{"formula": "MgZr4N5", "sg": "I4/m", "xc": "G0W0 from r2SCAN", "inelastic lifetime τ of 2 eV electrons in the G0W0 approximation [fs]": 7.1, "electron IMFP at 2 eV (G0W0) [nm]": 4.5, "electron IMFP at 5 eV (G0W0) [nm]": 1.2, "hot-hole lifetime at 2 eV (G0W0) [fs]": 5.0, "inelastic mean free path (IMFP) of 2 eV holes from G₀W₀ [nm]": 3.74}
{"formula": "CoGe₂", "sg": "#64", "xc": "G0W0 from r2SCAN", "inelastic lifetime τ of 2 eV electrons in the G0W0 approximation [fs]": 9.7, "electron IMFP at 2 eV (G0W0) [nm]": 5.3, "electron IMFP at 5 eV (G0W0) [nm]": 2.4, "hot-hole lifetime at 2 eV (G0W0) [fs]": 3.4, "inelastic mean free path (IMFP) of 2 eV holes from G₀W₀ [nm]": 0.6}
{"formula": "BaMg₄Pd", "sg": "#51", "xc": "G0W0 from r2SCAN", "inelastic lifetime τ of 2 eV electrons in the G0W0 approximation [fs]": 4.8, "electron IMFP at 2 eV (G0W0) [nm]": 1.7, "electron IMFP at 5 eV (G0W0) [nm]": 0.6, "hot-hole lifetime at 2 eV (G0W0) [fs]": 3.4, "inelastic mean free path (IMFP) of 2 eV holes from G₀W₀ [nm]": 1.6}
{"formula": "SrRhBi", "sg": "#62", "case": "start: r²SCAN", "xc": "G0W0 from r2SCAN", "inelastic lifetime τ of 2 eV electrons in the G0W0 approximation [fs]": 8.6, "electron IMFP at 2 eV (G0W0) [nm]": 2.7, "hot-hole lifetime at 2 eV (G0W0) [fs]": 2.4, "inelastic mean free path (IMFP) of 2 eV holes from G₀W₀ [nm]": 0.2, "electron IMFP at 5 eV (G0W0) [nm]": 0.6}
{"formula": "W₂GaC", "sg": "#194", "xc": "G0W0 from r2SCAN", "inelastic lifetime τ of 2 eV electrons in the G0W0 approximation [fs]": 4.8, "electron IMFP at 2 eV (G0W0) [nm]": 2.26, "electron IMFP at 5 eV (G0W0) [nm]": 0.9, "hot-hole lifetime at 2 eV (G0W0) [fs]": 6.4, "inelastic mean free path (IMFP) of 2 eV holes from G₀W₀ [nm]": 2.9}
{"formula": "Ti₃NbC₄", "sg": "#65", "xc": "G0W0 from r2SCAN", "inelastic lifetime τ of 2 eV electrons in the G0W0 approximation [fs]": 10.4, "electron IMFP at 2 eV (G0W0) [nm]": 4.7, "electron IMFP at 5 eV (G0W0) [nm]": 1.4, "hot-hole lifetime at 2 eV (G0W0) [fs]": 15.2, "inelastic mean free path (IMFP) of 2 eV holes from G₀W₀ [nm]": 10.4}
{"formula": "MgPd₃Sn", "sg": "#15", "xc": "G0W0 from r2SCAN", "inelastic lifetime τ of 2 eV electrons in the G0W0 approximation [fs]": 9.7, "electron IMFP at 2 eV (G0W0) [nm]": 9.6, "electron IMFP at 5 eV (G0W0) [nm]": 2.05, "hot-hole lifetime at 2 eV (G0W0) [fs]": 8.4, "inelastic mean free path (IMFP) of 2 eV holes from G₀W₀ [nm]": 1.5}
{"formula": "cubic SrVO3", "sg": "Pm-3m", "xc": "G0W0 from r2SCAN", "inelastic lifetime τ of 2 eV electrons in the G0W0 approximation [fs]": 1.1, "electron IMFP at 2 eV (G0W0) [nm]": 0.3, "electron IMFP at 5 eV (G0W0) [nm]": 0.3}
{"formula": "Pd₄Al", "sg": "#198", "xc": "G0W0 from r2SCAN", "inelastic lifetime τ of 2 eV electrons in the G0W0 approximation [fs]": 8.8, "electron IMFP at 2 eV (G0W0) [nm]": 4.5, "electron IMFP at 5 eV (G0W0) [nm]": 1.1, "hot-hole lifetime at 2 eV (G0W0) [fs]": 2.5, "inelastic mean free path (IMFP) of 2 eV holes from G₀W₀ [nm]": 0.2}
{"formula": "InGeTe₂", "sg": "#166", "xc": "G0W0 from r2SCAN", "inelastic lifetime τ of 2 eV electrons in the G0W0 approximation [fs]": 13.1, "electron IMFP at 2 eV (G0W0) [nm]": 14.1, "electron IMFP at 5 eV (G0W0) [nm]": 2.5, "hot-hole lifetime at 2 eV (G0W0) [fs]": 10.5, "inelastic mean free path (IMFP) of 2 eV holes from G₀W₀ [nm]": 8.2}